[r²SCAN] AuAg₆In₂ in C2/m: unit cell volume (18 atoms) = 328.5 Å³, volume per atom = 18.25 Å³
[r²SCAN] TiCoRhGa in F4̄3m: unit cell volume = 213.0 Å³, number of atoms in the cell = 16
[PBEsol] CaCuO2 in Cmcm: unit cell volume (Z = 4) = 197.0 Å³
[WC] CsAlBr₄ in Pnma: unit cell volume (Z = 4) = 883.8 Å³, volume per atom = 36.82 Å³
[r2SCAN+rVV10] CsZr₂Br₉ in P2/c: unit cell volume = 799.4 Å³, number of atoms in the cell = 24
[MACE-MPA-0 (machine-learned potential)] CoNiAl₅ in Cm: unit cell volume (Z = 2) = 196.6 Å³
[PBEsol] V₄FeW₃ in Im3̄m: unit cell volume = 216.5 Å³, number of atoms in the cell = 16, volume per atom = 13.53 Å³
[PET-OMat-S (machine-learned potential)] CuHfNS in R3̄m: unit cell volume (hexagonal axes, Z = 6) = 339.1 Å³
[TM] HfTiO₄ in Cmmm: unit cell volume = 138.0 Å³, number of atoms in the cell = 12
[r²SCAN] YCuZnP2 in P3m1: unit cell volume = 88.55 Å³, number of formula units Z = 1
[r²SCAN] HfZr3Sb2As2 in P3m1: unit cell volume = 177.7 Å³, number of atoms in the cell = 8, volume per atom = 22.21 Å³
[PBEsol] GaAlPSb in Cm: unit cell volume = 388.2 Å³, number of formula units Z = 4, volume per atom = 24.27 Å³